Simulation summary

[GGA-PBE] BaB8C (P4/mmm): unit cell volume = 217.2 Å³, number of atoms in the cell = 20, volume per atom = 10.86 Å³
[r²SCAN+rVV10] Co2Zn3Sb4 (C2/c): conventional cell volume (Z = 8) = 1353 Å³
[MACE-MPA-0 (machine-learned potential)] PtCu5Co4 (P3m1): volume of the unit cell = 121.3 Å³, number of formula units Z = 1
[GGA-PBE] L12 AuCu3 (Pm-3m): unit-cell volume (Z = 1) = 54.07 Å³
[GGA-PBEsol] Co2NiCu3Sn6 (R-3): unit-cell volume (hexagonal axes) = 623.8 Å³, number of atoms in the cell = 36
[PBEsol+D3(BJ)] RbLi2As (R-3m): unit-cell volume (hexagonal axes, Z = 3) = 279.1 Å³
[r²SCAN+D4+SOC] CaAgSb (Pnma): unit cell volume (12 atoms) = 295.4 Å³
[SevenNet-l3i5 (machine-learned potential)] Mg3HgZnS5 (R3m): unit-cell volume (hexagonal axes) = 698.9 Å³, number of formula units Z = 3
[LDA] YIrGa5 (P4/mmm): volume of the unit cell (Z = 1) = 121.2 Å³
[r²SCAN] rocksalt praseodymium(III) nitride (Fm-3m): conventional cell volume (8 atoms) = 141.8 Å³
[GGA-PBEsol] L21 Co2MnGa: volume of the unit cell = 178.7 Å³, number of atoms in the cell = 16, volume per atom = 11.17 Å³
[GGA-PBEsol] Sr2Ga3Al5 (P-4m2): volume of the conventional unit cell = 210.7 Å³, number of formula units Z = 1
[rev-vdW-DF2] K2Pt3Se4 (Fmmm): unit cell volume (Z = 4) = 937.1 Å³
[r²SCAN] Nowotny–Juza lithium zinc nitride: unit cell volume (12 atoms) = 115.3 Å³
[GGA-PBE] high-temperature hexagonal caesium copper trichloride (P63/mmc): unit-cell volume = 281.9 Å³, number of atoms in the cell = 10
[PET-OMAD-S+D3(BJ) (machine-learned potential)] PdS2Cl2 (C2/m): unit cell volume (Z = 2) = 192.0 Å³
[r²SCAN] Pd4Au5 (I4/mmm): unit cell volume (18 atoms) = 293.9 Å³, volume per atom = 16.33 Å³
[GGA-PBE] Zr2Al4C5 (R-3m): cell volume V (hexagonal axes) = 400.3 Å³, number of formula units Z = 3
[rev-vdW-DF2] NbReS2Te2 (Pmn21): unit cell volume = 265.9 Å³, number of formula units Z = 2
[GGA-PBEsol] distrontium copper trioxide (Sr2CuO3) (Immm): unit cell volume (Z = 2) = 170.2 Å³
[r²SCAN] zinc germanium diarsenide (ZnGeAs2) (Fdd2): volume of the conventional unit cell (Z = 8) = 721.6 Å³
[optPBE-vdW] IrPTe (P21/c): unit cell volume = 240.1 Å³, number of atoms in the cell = 12
[HSE] CaLaAu2 (Fm-3m): cell volume (16 atoms) = 409.1 Å³
[r²SCAN] FrLa(SeO3)2 (C2/c): volume of the conventional unit cell = 762.4 Å³, number of formula units Z = 4